Computed values

Crystal, Symmetry, Method, Remark, Result
tantalum pentaiodide (TaI₅), P6₃/mmc, optB86b-vdW, -, volume of the conventional unit cell (12 atoms) 561.7 Å³
LaLi₃P₂, P3̄m1, r²SCAN, -, unit cell volume 107.3 Å³; number of atoms in the cell 6
Cd2ZnTe3, P3m1, PET-OMAD-S (machine-learned potential), -, cell volume V (6 atoms) 192.8 Å³; volume per atom 32.13 Å³
Zn₁₁CoY, C2/m, r²SCAN, -, cell volume V 384.3 Å³; number of formula units Z 2
In₂YCsI₆, R3, r²SCAN, -, volume of the unit cell (hexagonal axes) 1493 Å³; number of atoms in the cell 30
GaInN₂, P3m1, r²SCAN, -, unit cell volume 54.03 Å³; number of formula units Z 1
MgAu2Sn, Pm, SevenNet-l3i5 (machine-learned potential), doubtful, unit cell volume 83.59 Å³; number of atoms in the cell 4; volume per atom 20.90 Å³
AlMn₃, Pmmm, r²SCAN, -, unit-cell volume 55.64 Å³; number of atoms in the cell 4
FeAcGe₂O₇, P3₁21, r2SCAN+U, -, unit cell volume 943.8 Å³; number of formula units Z 6
Al₄CdSb₄Te, R3m, HSE06, -, cell volume V (hexagonal axes) 911.0 Å³; number of formula units Z 3
TaTiN2, P-6, PBEsol, -, volume of the unit cell (Z = 3) 130.1 Å³
CdLi₂SiTeSe₃, Cm, r²SCAN, -, unit cell volume 406.9 Å³; number of formula units Z 2